Calculated properties

* RbTcF6 (Fm-3m, #225): DFT (LDA) unit cell volume 748.6 Å³, number of formula units Z 4
* LiBiO3 (R-3c): PET-MAD-S 1.6 (machine-learned potential) unit cell volume (hexagonal axes) 356.2 Å³, number of atoms in the cell 30
* PuAl4 (Imma): DFT-r2SCAN unit cell volume 376.2 Å³, number of formula units Z 4
* Cu2U3O8(CO3)2(OH)2·4H2O (P-1): r2SCAN+rVV10 unit cell volume (Z = 1) 409.6 Å³, volume per atom 11.07 Å³
* Sc3Ir2Cu (P2/m, #10): DFT-r2SCAN unit cell volume (6 atoms) 100.7 Å³
* LiTlS (P3m1, #156): DFT-r2SCAN unit cell volume (Z = 1) 73.94 Å³, volume per atom 24.65 Å³
* ZrCoSi3 (Cmmm): DFT-r2SCAN unit cell volume (20 atoms) 297.0 Å³, volume per atom 14.85 Å³
* BaLaMg2Ru (P4/mmm): DFT-r2SCAN unit cell volume 150.7 Å³, number of formula units Z 1